Simulation summary

[r2SCAN shifted to the HSE06 gap] ordered Cs1.5K0.5ReO4 (C2/m): index of refraction at 41° to the a-axis for a wavelength of 589 nm = 1.80, refractive index at 589 nm for light polarized along b = 1.84, refractive index at 38° from [001] at a wavelength of 589 nm = 1.92
[r2SCAN shifted to the HSE06 gap] VBO4 (I-4): ordinary refractive index at 589 nm = 1.96, nc(589 nm) = 1.94